{"compound": "TlGaSb₂O₈", "space_group": "Cmmm", "method": "r2SCAN meta-GGA", "⟨V_Bader⟩(Tl) [Å^3]": 14.4, "⟨V_Bader⟩(Ga) [Å^3]": 7.2, "⟨V_Bader⟩(Sb) [Å^3]": 9.3, "⟨V_Bader⟩(O) [Å^3]": 12.9}
{"compound": "Y₆IO₁₂", "space_group": "R-3", "method": "r2SCAN meta-GGA", "⟨V_Bader⟩(Y) [Å^3]": 12.5, "⟨V_Bader⟩(I) [Å^3]": 11.3, "⟨V_Bader⟩(O) [Å^3]": 14.6}
{"compound": "Ba₂Cu₃ZnGe₄", "space_group": "P-4m2", "method": "r2SCAN meta-GGA", "⟨V_Bader⟩(Ba) [Å^3]": 24.5, "⟨V_Bader⟩(Cu) [Å^3]": 16.4, "⟨V_Bader⟩(Zn) [Å^3]": 16.1, "⟨V_Bader⟩(Ge) [Å^3]": 22.2}
{"compound": "LuNpPO", "space_group": "Pmc2₁", "method": "r2SCAN meta-GGA", "⟨V_Bader⟩(Lu) [Å^3]": 16.7, "⟨V_Bader⟩(Np) [Å^3]": 25.3, "⟨V_Bader⟩(P) [Å^3]": 33.8, "⟨V_Bader⟩(O) [Å^3]": 14.6}
{"compound": "YAl2", "space_group": "P63/mmc", "method": "r2SCAN meta-GGA", "⟨V_Bader⟩(Y) [Å^3]": 17.1, "⟨V_Bader⟩(Al) [Å^3]": 21.7}
{"compound": "Tm₃Co₁₁B₄", "space_group": "P6/mmm", "method": "r2SCAN meta-GGA", "⟨V_Bader⟩(Tm) [Å^3]": 13.7, "⟨V_Bader⟩(Co) [Å^3]": 12.1, "⟨V_Bader⟩(B) [Å^3]": 8.2}
{"compound": "MgNi₄Ga₈", "space_group": "I4/mmm", "method": "r2SCAN meta-GGA", "⟨V_Bader⟩(Mg) [Å^3]": 6.3, "⟨V_Bader⟩(Ni) [Å^3]": 13.2, "⟨V_Bader⟩(Ga) [Å^3]": 15.2}
{"compound": "Ag₅CuBr₈", "space_group": "I-4", "method": "r²SCAN+U+rVV10", "⟨V_Bader⟩(Ag) [Å^3]": 19.3, "⟨V_Bader⟩(Cu) [Å^3]": 14.2, "⟨V_Bader⟩(Br) [Å^3]": 30.9}
{"compound": "TlB₃O₅", "space_group": "C2/c", "method": "r2SCAN meta-GGA", "⟨V_Bader⟩(Tl) [Å^3]": 27.1, "⟨V_Bader⟩(B) [Å^3]": 1.3, "⟨V_Bader⟩(O) [Å^3]": 13.4}
{"compound": "C₁₃H₈Br₂O", "space_group": "Ccc2", "method": "r²SCAN+rVV10", "⟨V_Bader⟩(C) [Å^3]": 10.4, "⟨V_Bader⟩(H) [Å^3]": 5.9, "⟨V_Bader⟩(O) [Å^3]": 17.2, "⟨V_Bader⟩(Br) [Å^3]": 39.3}
{"compound": "In₂ZrI₄Cl₂", "space_group": "C2/m", "method": "r²SCAN+rVV10", "⟨V_Bader⟩(In) [Å^3]": 32.8, "⟨V_Bader⟩(Zr) [Å^3]": 13.2, "⟨V_Bader⟩(I) [Å^3]": 43.7, "⟨V_Bader⟩(Cl) [Å^3]": 30.3}
{"compound": "MgAl₂SiN₄", "space_group": "I-42m", "method": "r2SCAN meta-GGA", "⟨V_Bader⟩(Mg) [Å^3]": 5.0, "⟨V_Bader⟩(Al) [Å^3]": 3.9, "⟨V_Bader⟩(Si) [Å^3]": 3.3, "⟨V_Bader⟩(N) [Å^3]": 17.0}
{"compound": "KAgF₃", "space_group": "Pnma", "method": "r2SCAN meta-GGA", "⟨V_Bader⟩(K) [Å^3]": 19.4, "⟨V_Bader⟩(Ag) [Å^3]": 14.9, "⟨V_Bader⟩(F) [Å^3]": 15.4}
{"compound": "SrAuScS₃", "space_group": "P2₁/m", "method": "r2SCAN meta-GGA", "⟨V_Bader⟩(Sr) [Å^3]": 18.5, "⟨V_Bader⟩(Au) [Å^3]": 20.9, "⟨V_Bader⟩(Sc) [Å^3]": 10.2, "⟨V_Bader⟩(S) [Å^3]": 27.3}
{"compound": "α-CaCr₂O₄", "method": "r²SCAN+U", "⟨V_Bader⟩(Ca) [Å^3]": 12.6, "⟨V_Bader⟩(Cr) [Å^3]": 7.6, "⟨V_Bader⟩(O) [Å^3]": 13.5}
{"compound": "GdTi₆Sn₄", "space_group": "R-3m", "method": "r2SCAN meta-GGA", "⟨V_Bader⟩(Gd) [Å^3]": 18.8, "⟨V_Bader⟩(Ti) [Å^3]": 14.1, "⟨V_Bader⟩(Sn) [Å^3]": 30.1}
{"compound": "La₂AgAu₆", "space_group": "P-3m1", "method": "r2SCAN meta-GGA", "⟨V_Bader⟩(La) [Å^3]": 21.2, "⟨V_Bader⟩(Ag) [Å^3]": 17.8, "⟨V_Bader⟩(Au) [Å^3]": 23.4}
{"compound": "CaNi4Si4", "space_group": "I4/m", "method": "r2SCAN meta-GGA", "⟨V_Bader⟩(Ca) [Å^3]": 14.6, "⟨V_Bader⟩(Ni) [Å^3]": 15.9, "⟨V_Bader⟩(Si) [Å^3]": 13.1}
{"compound": "Ca6CuSb2", "space_group": "P-62m", "method": "r²SCAN+rVV10", "⟨V_Bader⟩(Ca) [Å^3]": 17.2, "⟨V_Bader⟩(Cu) [Å^3]": 57.1, "⟨V_Bader⟩(Sb) [Å^3]": 54.6}
{"compound": "CaCuScTe₂S", "space_group": "Cmcm", "method": "r2SCAN meta-GGA", "⟨V_Bader⟩(Ca) [Å^3]": 14.6, "⟨V_Bader⟩(Cu) [Å^3]": 14.0, "⟨V_Bader⟩(Sc) [Å^3]": 11.2, "⟨V_Bader⟩(Te) [Å^3]": 38.1, "⟨V_Bader⟩(S) [Å^3]": 25.9}
{"compound": "Au2ZnGa8", "space_group": "C2/m", "method": "r2SCAN meta-GGA", "⟨V_Bader⟩(Au) [Å^3]": 24.1, "⟨V_Bader⟩(Zn) [Å^3]": 13.2, "⟨V_Bader⟩(Ga) [Å^3]": 18.1}
{"compound": "ZrMnNiSi₂", "space_group": "I-4m2", "method": "r2SCAN meta-GGA", "⟨V_Bader⟩(Zr) [Å^3]": 14.1, "⟨V_Bader⟩(Mn) [Å^3]": 11.9, "⟨V_Bader⟩(Ni) [Å^3]": 13.3, "⟨V_Bader⟩(Si) [Å^3]": 16.0}
{"compound": "BaH₂TeO₂F₄", "space_group": "Pmn2₁", "method": "r2SCAN meta-GGA", "⟨V_Bader⟩(Ba) [Å^3]": 25.0, "⟨V_Bader⟩(H) [Å^3]": 1.8, "⟨V_Bader⟩(Te) [Å^3]": 14.5, "⟨V_Bader⟩(O) [Å^3]": 14.3, "⟨V_Bader⟩(F) [Å^3]": 16.0}
{"compound": "CsAuSiH₆", "space_group": "P1", "method": "r2SCAN meta-GGA", "⟨V_Bader⟩(Cs) [Å^3]": 38.6, "⟨V_Bader⟩(Au) [Å^3]": 37.0, "⟨V_Bader⟩(Si) [Å^3]": 6.3, "⟨V_Bader⟩(H) [Å^3]": 12.0}